First-principles data

Task: estimate the HSE06 result for tetragonal Ti3ZrPb4O12 [#107].
Answer: magnetic moment per atom 0.00 μB per atom

Task: estimate the r²SCAN+rVV10 shifted to the HSE06 gap result for orthorhombic NpO5C [#44].
Answer: a-axis refractive index at 589 nm 1.86, n_b(589 nm) 1.87 and n (E ∥ c, λ = 589 nm) 1.76

Task: estimate the r2SCAN result for orthorhombic Y2BaO4 [#63].
Answer: conduction-band effective mass 0.62 m_0

Task: estimate the r2SCAN result for Bi4Si3O12 [I-43d].
Answer: specific isochoric heat capacity c_v at T = 298 K 0.308 J/g·K

Task: estimate the r2SCAN result for La2PrNdO4Se3 [Amm2].
Answer: number of electrons in occupied 5d states per Nd atom 1.4, occupied Nd 5d band center relative to the valence band maximum -3.06 eV, number of electrons in occupied 2p states per O atom 4.8, occupied O 2p band center relative to the valence band maximum -2.90 eV, number of electrons in occupied 4p states per Se atom 4.5 and occupied Se 4p band center relative to the valence band maximum -2.01 eV

Task: estimate the r²SCAN+rVV10 result for orthorhombic C5H9O4PS [#33].
Answer: P-site V_zz -6.63 ×10²¹ V/m², P quadrupolar asymmetry parameter η_Q 0.08, S-site V_zz 18.2 ×10²¹ V/m², S quadrupolar asymmetry parameter η_Q 0.01, S quadrupolar coupling magnitude 30.6 MHz and highest nuclear quadrupole resonance frequency of sulfur 15.3 MHz

Task: estimate the r2SCAN result for tetragonal CaSb2O4 [#135].
Answer: Ca-site V_zz -3.21 ×10²¹ V/m², Ca quadrupolar asymmetry parameter η_Q 0.43, Ca quadrupolar coupling magnitude 3.16 MHz, highest nuclear quadrupole resonance frequency of calcium 0.665 MHz, Sb-site V_zz -38.9 ×10²¹ V/m² and Sb quadrupolar asymmetry parameter η_Q 0.10

Task: estimate the PBEsol result for monoclinic HfAg3Br7 [#8].
Answer: D_calc 4.966 g cm⁻³, average distance from each atom to its closest neighbor 2.559 Å, lattice parameter along the a axis 8.909 Å, lattice constant b 9.805 Å, cell parameter along the c axis 8.325 Å and angle β between the conventional lattice vectors a and c 102.6 degrees